Simulation summary

compound & symmetry & case & method & remark & result \\
\hline
Au2MgMnN2Pt4 & I4/mmm, tetragonal & - & r2SCAN meta-GGA & not the ground state & volume 14 Å³/atom \\
La3CoBi & I4/mcm & (100) surface, 7.4 Å film & r2SCAN meta-GGA & - & calculated band gap 0.0 eV \\
La3BiO7 & Cmcm & - & r2SCAN+rVV10 & - & calculated least direct gap 2.10 eV \\
MgZn3 & P6_3/mmc, hexagonal & - & r2SCAN meta-GGA & - & width of hyperbolic range 0.00 eV; mean interband ε2 from 800 to 2500 nm 26 \\
Co8Pd & I4/mmm & - & r2SCAN meta-GGA & - & colour CIELAB (L*) 84 \\
Zr3Fe & C2/m & - & r2SCAN meta-GGA & - & width of hyperbolic range 0.00 eV; mean interband ε2 from 800 to 2500 nm 49 \\
BaFe(SO4)2 & P-1 & - & r2SCAN+U & - & calculated least direct gap 3.50 eV \\
BaMn(CO3)2 & R-3 & (10-14) surface, ending in O over O and O & r2SCAN+U & - & outer atoms move out from slab middle (O) -0.16 Å \\
L10 MnPd & - & +1% biaxial strain in the (001) plane & PET-OMat-S (machine-learned potential) & doubtful: it relaxed to a cell whose proportions differ from the given one's by over 8% & highest zone-centre vibration of the computed cell 205.4 cm⁻¹; energy relative to the unstrained cell 0.199 meV/atom; mean in-plane stress, positive in tension 0.216 GPa \\
double perovskite Ca2O6SbSc & - & - & r2SCAN meta-GGA & - & highest mode slope 5.6 cm-1/GPa; highest mode Gruneisen parameter 1.22; least Gruneisen parameter of modes from 50 cm-1 0.7; bulk modulus 163 GPa \\
CuF6Np & P-1, triclinic & - & r2SCAN meta-GGA & - & magnetisation 0.20 T \\
Ge4Pd & Ccce, orthorhombic & - & GGA-PBEsol & - & density 7.515 g/cm³; mean distance to the nearest neighbour 2.578 Å; lattice constant a 5.879 Å; lattice constant b 10.18 Å; lattice constant c 5.860 Å; mean distance from the Ge site to its 2 nearest neighbours 2.582 Å \\
Al7N12Zr18 & Pmma, orthorhombic & neutral missing Al atom, Al-rich & GGA-PBEsol & - & formation energy 1.7 eV \\
InNSc2Y & P4/mmm, tetragonal & +0.75% uniaxial strain along [110] & GGA-PBEsol & - & lowest optical phonon at the zone centre (negative if imaginary) 112.8 cm⁻¹ \\
Mg on AlAs(001) & - & - & r2SCAN meta-GGA & - & interface energy 0.05 J/m² \\
TiZn2Zr & P4/mmm, tetragonal & - & r2SCAN meta-GGA & - & shear modulus 57.4 GPa; Young's modulus 148 GPa; Poisson ratio 0.29; density 6.69 g/cm³; hydrostatic bulk modulus 119 GPa; universal anisotropy index 1.9 \\